r2SCAN+rVV10 gives Hg2SnGeAs4 (I-4) a unit-cell volume of 424.6 Å³ and a number of atoms in the cell of 16.
PET-OMAD-S+D3(BJ) (machine-learned potential) predicts that GeSi2N4 (P21/m) has a unit-cell volume (Z = 2) of 153.2 Å³.
DFT-PBE predicts that Au2CuSn3 (R-3c) has a unit-cell volume (hexagonal axes) of 808.1 Å³, a number of formula units Z of 6 and a volume per atom of 22.45 Å³.
PET-OMat-S (machine-learned potential) gives SC16 gallium arsenide a unit-cell volume of 351.0 Å³ and a number of atoms in the cell of 16.
DFT-PBE predicts that Al2GaSb3 (P3m1) has a unit-cell volume (Z = 1) of 182.1 Å³ and a volume per atom of 30.34 Å³.
hybrid DFT (HSE06) gives CuLa2O8Ti2 (Cmmm) a unit-cell volume (26 atoms) of 306.0 Å³ and a volume per atom of 11.77 Å³.
PET-OMat-S (machine-learned potential) gives 33R-silicon carbide a unit-cell volume (hexagonal axes, 66 atoms) of 692.2 Å³ and a volume per atom of 10.49 Å³.
r2SCAN+rVV10 predicts that Cs2SnICl3 (Cm) has a unit-cell volume (14 atoms) of 558.7 Å³ and a volume per atom of 39.91 Å³.
DFT (r2SCAN) predicts that Pb3S2Se3Sn2 (R3m) has a unit-cell volume (hexagonal axes, 30 atoms) of 823.8 Å³.
DFT (LDA) gives Ca2Tl3Al (Cm) a unit-cell volume (Z = 2) of 304.0 Å³ and a volume per atom of 25.33 Å³.
DFT-PBEsol gives indium monosulfide (I4/mcm) a unit-cell volume (16 atoms) of 386.7 Å³.
r2SCAN+D3(BJ) predicts that zinc thiogallate (I-42m) has a unit-cell volume (14 atoms) of 284.7 Å³.
r2SCAN+rVV10 gives Bi5Ru3 (P-1) a unit-cell volume (Z = 10) of 2237 Å³ and a volume per atom of 27.96 Å³.
DFT (r2SCAN) predicts that AgAuBiPd (F-43m) has a unit-cell volume of 309.9 Å³ and a number of atoms in the cell of 16.
DFT-PBE predicts that Ba4CdSn6 (P-6m2) has a unit-cell volume (11 atoms) of 410.0 Å³.
HSEsol predicts that Ag16Ca7CuTe16 (Cm) has a unit-cell volume (80 atoms) of 2114 Å³.
DFT-PBE gives copper(I) chloride (Fm-3m) a unit-cell volume (Z = 4) of 135.2 Å³.
SCAN gives Ag9InSn2 (P2) a unit-cell volume of 221.9 Å³ and a number of formula units Z of 1.
revPBE+D3 gives CsCl-type LuPd a unit-cell volume (Z = 1) of 38.80 Å³.
r2SCAN+rVV10 predicts that Cd2SSe (P4/mmm) has a unit-cell volume of 85.30 Å³, a number of formula units Z of 1 and a volume per atom of 21.33 Å³.
DFT (r2SCAN) predicts that MoPt8V2 (C2/m) has a unit-cell volume of 328.0 Å³ and a number of atoms in the cell of 22.
r2SCAN+rVV10 gives Bi5Sn3Tb (Pm) a unit-cell volume of 599.9 Å³ and a number of formula units Z of 2.
DFT (r2SCAN) predicts that Au2In (I4/mcm) has a unit-cell volume of 250.2 Å³, a number of formula units Z of 4 and a volume per atom of 20.85 Å³.
WC gives PbSbTi2Zr2 (I4mm) a unit-cell volume of 249.1 Å³ and a number of atoms in the cell of 12.
r2SCAN+rVV10 gives Lu4O (Pm-3m) a unit-cell volume of 109.3 Å³ and a number of atoms in the cell of 5.
DFT-PBEsol predicts that LaO2 (Fm-3m) has a unit-cell volume (Z = 4) of 182.8 Å³.
DFT (r2SCAN) gives Ag6SbNbS8 (P-4m2) a unit-cell volume (16 atoms) of 482.4 Å³.
WC gives Ba4Mg4Bi2SbAsH4 (Pm) a unit-cell volume of 393.5 Å³ and a number of atoms in the cell of 16.
DFT (r2SCAN) gives orthoferrite TmFeO3 a unit-cell volume (20 atoms) of 217.6 Å³.
DFT (r2SCAN) predicts that B4Mn3Tc (Cmc2_1) has a unit-cell volume (32 atoms) of 286.4 Å³ and a volume per atom of 8.950 Å³.
PET-OMat-S (machine-learned potential) predicts that ordered Ta0.5Nb0.5P (Pmm2) has a unit-cell volume of 128.4 Å³ and a number of atoms in the cell of 8.
r2SCAN+rVV10 predicts that O4Pb2Pt (Pbam) has a unit-cell volume of 441.6 Å³ and a number of formula units Z of 4.